According to HSE06, Co2CuAs2O8(0 0 1) surface (P-1) (18.7 Å film) has a mean distance to the nearest neighbour of 1.745 Å, a distance between the film's outermost nuclei of 17.38 Å and a shortest distance between two atoms of 1.660 Å.

At the PBEsol level, TiMoPtSi3 (Amm2) (+2.4% uniaxial strain along [001], other dimensions held) shows a mean distance to the nearest neighbour of 2.526 Å, a shortest distance from Pt to its first shell of neighbours of 2.365 Å and a longest distance from Pt to its first shell of neighbours of 2.365 Å.

At the r2SCAN level, MgIn2S4 (magnesium indium sulfide) (I-42m) (on the lattice of MgIn2Se4) shows a mean distance to the nearest neighbour of 2.510 Å and a mean distance from the S site to its 3 nearest neighbours of 2.517 Å.

According to r2SCAN, RhMo(1 1 0) surface (P4/mmm) (5.8 Å film) has a mean distance to the nearest neighbour of 2.670 Å, a distance between the film's outermost nuclei of 3.704 Å and a shortest distance between two atoms of 2.666 Å.

At the r2SCAN level, the (11-20) surface of BaMgAu2Al2 (P-3m1) (4.5 Å film) shows a mean distance to the nearest neighbour of 2.746 Å, a distance between the film's outermost nuclei of 2.571 Å and a shortest distance between two atoms of 2.544 Å.

According to HSE06, Sn2K2PSb (P3m1) (on the lattice of Rb2Sn2PSb) has a mean distance to the nearest neighbour of 3.025 Å and a mean distance from the K site to its first shell of neighbours of 3.877 Å.

At the HSE06 level, GaInCdGeN4 (I-4) (-3% uniaxial strain along [100], other dimensions held) shows a mean distance to the nearest neighbour of 1.941 Å, a shortest distance from N to its first shell of neighbours of 1.847 Å and a longest distance from N to its first shell of neighbours of 2.225 Å.

At the HSE06 level, the (10-10) surface of MnSe (P63mc) (10.8 Å film) (remark: not the ground state) shows a mean distance to the nearest neighbour of 2.518 Å, a distance between the film's outermost nuclei of 8.885 Å and a shortest distance between two atoms of 2.444 Å.

According to r2SCAN, Mo3TaTi(0 1 0) surface (Fmm2) (4.5 Å film) has a mean distance to the nearest neighbour of 2.509 Å, a distance between the film's outermost nuclei of 2.306 Å and a shortest distance between two atoms of 2.407 Å.

At the r2SCAN level, Ti2ZrHfN4(1 1 0) surface (P4mm) (8.8 Å film) shows a mean distance to the nearest neighbour of 2.076 Å, a distance between the film's outermost nuclei of 6.839 Å and a shortest distance between two atoms of 1.942 Å.

At the PBEsol level, Sn2Cd2CaSr (P3m1) (on the lattice of SrCaZn2Sn2) shows a mean distance to the nearest neighbour of 2.887 Å and a mean distance from the Cd site to its first shell of neighbours of 2.890 Å.

According to HSE06, Li2KCsO2 (Cm) (on the lattice of CsKIn2O2) has a mean distance to the nearest neighbour of 2.220 Å and a mean distance from the Li site to its 3 nearest neighbours of 1.957 Å.

At the PBEsol level, Bi4CrTe7 (C2/m) (+1.6% biaxial strain in the (010) plane, other dimensions held) shows a mean distance to the nearest neighbour of 2.939 Å, a shortest distance from Te to its first shell of neighbours of 2.718 Å and a longest distance from Te to its first shell of neighbours of 3.373 Å.